First-principles data

r2SCAN meta-GGA predicts that Rh2Ga9 (Pc) has a shear elastic modulus of 52.7 GPa, a Young's modulus of 135 GPa, a Poisson ratio of 0.28, a theoretical density of 7.72 g/cc, an inverse volume compressibility of 98.6 GPa and a universal anisotropy of 0.39.

r2SCAN meta-GGA gives ScTi4Se8 (C2) a shear elastic modulus of 36.5 GPa, a Young's modulus of 89.4 GPa, a Poisson ratio of 0.22, a theoretical density of 5.00 g/cc, an inverse volume compressibility of 53.0 GPa and a universal anisotropy of 0.43.